DFT results

C₁₆H₁₄CoN₄O₂S₂ (space group P1̄, No. 2) by r2SCAN+rVV10 => Néel temperature 2.3 K, MFA critical temperature Tc 8.8 K, Curie–Weiss θ -7.0 K, magnon energy bandwidth 1.7 meV, spin-wave velocity along the fastest direction 1.2 km/s
MgMn2(BO3)2 (space group R-3) by r2SCAN+U => Néel temperature 104 K, MFA critical temperature Tc 280 K, Curie–Weiss θ -302 K, magnon energy bandwidth 28 meV, spin-wave velocity along the fastest direction 9.3 km/s
Co₄LaBaP₄ (space group P4/mmm, No. 123) by r2SCAN meta-GGA => Néel temperature 188 K, MFA critical temperature Tc 244 K, Curie–Weiss θ 242 K, magnon energy bandwidth 242 meV
GaNi₂YSr₂O₇ (space group Ima2, No. 46) by r2SCAN meta-GGA => Néel temperature 129 K, MFA critical temperature Tc 205 K, Curie–Weiss θ -279 K, magnon energy bandwidth 58 meV, spin-wave velocity along the fastest direction 21 km/s
Ni₂CuAsO₆ (space group P1, No. 1) by r2SCAN+U => Néel temperature 109 K, MFA critical temperature Tc 169 K, Curie–Weiss θ 34 K, magnon energy bandwidth 123 meV, spin-wave velocity along the fastest direction 10 km/s, smallest spin wave velocity 7.3 km/s
FeMoCl6 (space group P-31c) by r2SCAN+U+rVV10 => Néel temperature 60 K, MFA critical temperature Tc 156 K, Curie–Weiss θ -153 K, magnon energy bandwidth 26 meV
Au₂AgF₁₂ (space group P1̄, No. 2) by r2SCAN+rVV10 => Néel temperature 2.5 K, MFA critical temperature Tc 4.2 K, Curie–Weiss θ 0.89 K, magnon energy bandwidth 3.5 meV, spin-wave velocity along the fastest direction 0.91 km/s, smallest spin wave velocity 0.35 km/s
ruthenarsenite (ruthenium monoarsenide) by r2SCAN meta-GGA => Néel temperature 106 K, MFA critical temperature Tc 169 K, Curie–Weiss θ 81 K, magnon energy bandwidth 476 meV